Calculations on a ZrGe2 contact on ZnS(001) with r2SCAN meta-GGA yield an interfacial energy γ of -0.17 J m-2.

Calculations on a V3Si contact on AlP(110) with r2SCAN meta-GGA yield an interfacial energy γ of 0.76 J m-2.